Simulation summary

crystal	symmetry	functional	surface formation energy [J/m^2]
trigonal K3I2Br (10-13)	P-3m1	r2SCAN+rVV10	0.23